Calculated properties

| Formula | Symmetry | Case | Method | Highest direction-averaged hole power factor (PF), modeled by a fit to full matrix elements [μW/(cm K²)] |
|---|---|---|---|---|
| ZnBe3Te4 | P-43m | carriers: holes | a model fitted to full electron-phonon transport (PBEsol, on bands fitted to HSE06's, with spin-orbit coupling) | 18 |